At the r²SCAN, of the electrons alone, at long wavelengths level, monoclinic CsNa2LuF6 in P21 shows an optical refractive index of 1.425 and a refractive index anisotropy (Δn) of 0.016.